First-principles data

Hf-Nb-Y-O glass (cation ratio Hf:Nb:Y = 59:29:12) was studied in r²SCAN+rVV10 (remark: a learned potential made the glass), where its vibrational entropy at 300 K equals 2.39 k_B per atom and its zero-point energy equals 68.7 meV/atom. Within r²SCAN+rVV10, Hf31.8Si4.8O43.7N19.7 glass (remark: a learned potential made the glass) is found to have a vibrational entropy at 300 K of 2.36 k_B per atom and a zero-point energy of 72.5 meV/atom. Within r²SCAN+rVV10, germanium-antimony-sulfur glass (38 at.% Ge, 19 at.% Sb and 43 at.% S) (remark: a learned potential made the glass) is found to have a vibrational entropy at 300 K of 4.26 k_B per atom and a zero-point energy of 33.2 meV/atom. Within r²SCAN+rVV10, germanium-tellurium-selenium glass (24 at.% Ge, 40 at.% Te and 36 at.% Se) (remark: a learned potential made the glass) is found to have a vibrational entropy at 300 K of 5.35 k_B per atom and a zero-point energy of 23.8 meV/atom. amorphous Hf50Lu50 oxide was studied in r²SCAN+rVV10 (remark: a learned potential made the glass), where its vibrational entropy at 300 K equals 2.67 k_B per atom and its zero-point energy equals 62.5 meV/atom. SiC0.562 glass (2.618 g/cc) was studied in r²SCAN+rVV10 (remark: a learned potential made the glass), where its vibrational entropy at 300 K equals 1.64 k_B per atom and its zero-point energy equals 86.1 meV/atom. amorphous Ti49Hf28Ta23 oxide was studied in r²SCAN+rVV10 (remark: a learned potential made the glass), where its vibrational entropy at 300 K equals 2.24 k_B per atom and its zero-point energy equals 72.6 meV/atom. glassy cobalt-iron-boron (44 at.% Co, 43 at.% Fe and 13 at.% B) was studied in r2SCAN meta-GGA (remark: a learned potential made the glass), where its vibrational entropy at 300 K equals 3.26 k_B per atom and its zero-point energy equals 43.9 meV/atom. Zn-Mg-Al-O glass (cation ratio Zn:Mg:Al = 54:27:19) was studied in r²SCAN+rVV10 (remark: a learned potential made the glass), where its vibrational entropy at 300 K equals 2.36 k_B per atom and its zero-point energy equals 68.8 meV/atom. Hf-Al-Y-La-O glass (cation ratio Hf:Al:Y:La = 51:20:15:14) was studied in r²SCAN+rVV10 (remark: a learned potential made the glass), where its vibrational entropy at 300 K equals 2.42 k_B per atom and its zero-point energy equals 68.1 meV/atom. Within r²SCAN+rVV10, Si24.5Al15.7O34.7N25.1 glass (remark: a learned potential made the glass) is found to have a vibrational entropy at 300 K of 1.46 k_B per atom and a zero-point energy of 102 meV/atom. Within r²SCAN+rVV10, Si29.1Ca9.2O50.6N11.1 glass (remark: a learned potential made the glass) is found to have a vibrational entropy at 300 K of 1.77 k_B per atom and a zero-point energy of 97.1 meV/atom.